(1 1 0) NaAg2 surface in No. 227, top layer a half layer of Ag, then NaAg by r2SCAN -> outward shift δz of outer Ag atoms with respect to mid-slab -0.14 Å
ordered Sr0.5Ca1.5Sn in No. 26 by HSE06 + SOC -> intrinsic Seebeck coefficient at 300 K with DOS scattering -476 μV/K, intrinsic Seebeck coefficient at 600 K with DOS scattering -141 μV/K, intrinsic Seebeck coefficient at 900 K with DOS scattering -60 μV/K
amorphous Si95B5 oxynitride with 58% N by r2SCAN (remark: a learned potential made the glass) -> static relative permittivity 6.339
V6W3Ru in No. 11, Ru-99 Moessbauer spectrometry by r2SCAN -> δ_IS (Ru, rel. to Ru metal) 0.17 mm/s, quadrupole coupling eQV_zz at the Ru site -0.17 mm/s, V_zz(Ru) -2.17 ×10²¹ V/m², asymmetry parameter of the electric field gradient at Ru 0.30
CaLa2PdO6 in No. 14, at 600 K by r2SCAN -> κ_lat (a axis) 1.8 W/m-K, lattice thermal conductivity along the b axis 1.7 W/m-K, lattice part of the thermal conductivity along c 1.8 W/m-K
fluorite calcium difluoride, lanthanum–sodium complex (LaCa–NaCa) by PBE0 (remark: the host may rearrange around La_Ca–Na_Ca(-2); the host may rearrange around La_Ca(-1)) -> E_bind for La_Ca^- + Na_Ca^- → (La_Ca–Na_Ca)^2- (positive means attraction) -0.25 eV
Ba3NbP3O in No. 62 by r2SCAN+rVV10 -> m_e* along a 0.82 m_0, m_e*[010] 1.3 m_0, effective mass of electrons along the crystallographic c axis 1.7 m_0
Ba3Ru2O7 in No. 139, j: 0.31, double counting: following, bands: pbesol, kelvin: 600 by PBEsol+DMFT at 600 K with J = 0.31 eV -> magnetic-ion contribution to the states at the poorer edge of the DMFT gap (0 if there is no gap or a wide band sets it) 0.00 %
MgCo2SbO6 in No. 146 by r2SCAN+U -> rms thermal displacement of O atoms parallel to c at 298 K 0.073 Å, rms thermal displacement of O atoms normal to the c axis at 298 K 0.067 Å
K2BaNpF8 in No. 119 by r2SCAN -> saturation magnetization 0.17 T
ScHfCu2Al4 in No. 38 by r2SCAN -> elastic stiffness constant C11 179 GPa, elastic stiffness constant C12 108 GPa, elastic stiffness constant C13 57.2 GPa, elastic stiffness constant C22 204 GPa, elastic stiffness constant C23 52.8 GPa, elastic stiffness constant C33 238 GPa
BaZnSn in No. 194 by r2SCAN + SOC (remark: The undoped crystal's own electrons and holes change the coefficient by 10 μV/K or more up to 10²⁰ per cm³ at 300 K, up to 10²⁰ at 600 K and up to 10²¹ at 900 K, and the second set's often at heavier doping and lower temperature too. Those values, of which some even have their sign reversed, hang on the overlap, and on giving electrons and holes the same relaxation time. r2SCAN can close a real gap) -> electrical conductivity per relaxation time σ/τ of the undoped material at 300 K 46 ×10¹⁸ per Ω m s, electrical conductivity per relaxation time σ/τ of the undoped material at 600 K 48 ×10¹⁸ per Ω m s, electrical conductivity per relaxation time σ/τ of the undoped material at 900 K 51 ×10¹⁸ per Ω m s
ScCoAl in No. 63 by r2SCAN -> mass density 4.67 g/cm3, energy above the convex hull of competing phases 21 meV/atom, crystal binding energy relative to isolated atoms 4.57 eV/atom, electronic density of states at the Fermi level N(E_F) 0.53 per eV per atom
SrNiIn3 in No. 62 by r2SCAN -> V_zz(Sr) 3.01 ×10²¹ V/m², asymmetry parameter of the electric field gradient at Sr 0.86, size of the Sr NMR quadrupolar coupling C_Q 22.2 MHz, maximum strontium nuclear quadrupole resonance (NQR) frequency 3.46 MHz, V_zz(Ni) 1.64 ×10²¹ V/m², asymmetry parameter of the electric field gradient at Ni 0.09
Ba2NiAuN in No. 123 by r2SCAN -> reflectivity at 450 nm 27 %, reflectivity at 550 nm 42 %, reflectivity at 633 nm 43 %, reflectivity at 650 nm 44 %
La2RhTl8 in No. 123 by r2SCAN -> volume-specific absorption cross-section σ_abs/V of a small sphere in H₂O (400–700 nm) 19 μm²/μm³, volume-specific absorption cross-section σ_abs/V of a small sphere in H₂O (700–1350 nm) 3.4 μm²/μm³
A15 Ti3Ir in No. 223, +3.6% biaxial strain in the (001) plane, other dimensions held by r2SCAN -> lowest zone-center optical phonon frequency (negative if imaginary) 57.14 cm⁻¹
half-Heusler MgNiBi by r2SCAN -> rms atomic displacement of magnesium per Cartesian direction at 0 K 0.059 Å, rms atomic displacement of nickel per Cartesian direction at 0 K 0.046 Å, rms atomic displacement of bismuth per Cartesian direction at 0 K 0.032 Å
diamond cubic elemental silicon in No. 227, sulfur–vacancy complex (SSi–VSi) by HSE06 (remark: shallow levels aren't counted) -> highest stable charge state 1 e, lowest stable net charge -1 e
B2 caesium iodide by r2SCAN+rVV10 -> energy above the ground-state hull 0.0 meV/atom, crystal binding energy relative to isolated atoms 2.92 eV/atom, mass density 4.62 g/cm3, formation energy with SOC -1.789 eV/atom; vs observed: cohesive energy = 126.5 kcal/mol, density = 4.51 g/cm³ (cubic, 298 K), formation enthalpy = -346.6 kJ/mol (B2, 298.15 K)
(1 0 0) La8PtTa6MoO32 surface in No. 1 by r2SCAN (remark: may be polar) -> γ_surf 1.11 J/m^2
AgCu2 in No. 194 by PBEsol -> lowest zone-center optical phonon frequency (negative if imaginary) 46.51 cm⁻¹, ab-plane electron-phonon resistivity at 300 K 2.521 μΩ·cm, c-axis resistivity due to electron-phonon scattering at 300 K 2.683 μΩ·cm, λ 0.162, electron MFP at 300 K 31.57 nm
Ti3NiIr2GaAl2 in Amm2 by r2SCAN -> shortest Ni–Al distance 2.41 Å, shortest Ni–Ga distance 2.42 Å, shortest Ir–Al distance 2.63 Å, shortest Ti–Ir distance 2.65 Å
Sr2Rh2GeSi in P4mm, -3% biaxial strain in the (001) plane by vdW-DF3-opt1 (remark: doubtful) -> E(ε) − E(0) 17.00 meV/atom
SmCuIn in P-62m by r2SCAN -> plasma frequency ω_p 3.5 eV, Fermi velocity v_F (rms) 0.47 ×10⁶ m/s, ħω_ln 10 meV, Allen–Dynes root-mean-square phonon frequency ω_2 12 meV, λ⟨(ħω)²⟩ 46 meV², median phonon energy weighted by α²F(ω)/ω 10 meV
maricite-type AgMgVO4 by r2SCAN -> m_e*[010] 1.8 m_0, m_e* along a 3.1 m_0, effective mass of electrons along the crystallographic c axis 5.5 m_0
AuHg3Br in R-3m by r2SCAN+rVV10 -> position of the reflectivity dip 610 nm, R at the reflectance dip 36 %
RbWBr6 in No. 15 by r2SCAN+U+rVV10 -> energy above the ground-state hull 2 meV/atom, mass density 5.04 g/cm3
BaNiGe in No. 62 by LDA -> mass density 6.41 g/cm3, energy above the convex hull of competing phases -22 meV/atom, electronic density of states at the Fermi level N(E_F) 0.63 per eV per atom
Mg3Ni2Ag in No. 123 by r2SCAN -> volume scaling exponent of the magnetic moment 3.10, inverse volume compressibility 83.8 GPa
ordered Hf0.75Zr0.25Si in No. 6 by r2SCAN -> V_zz(Zr) -1.84 ×10²¹ V/m², asymmetry parameter of the electric field gradient at Zr 0.07, size of the Zr NMR quadrupolar coupling C_Q 7.81 MHz, maximum zirconium nuclear quadrupole resonance (NQR) frequency 2.34 MHz
Ta2ZnGa2Al3 in No. 115 by r2SCAN -> size of the Zn NMR quadrupolar coupling C_Q 11.3 MHz, maximum zinc nuclear quadrupole resonance (NQR) frequency 3.38 MHz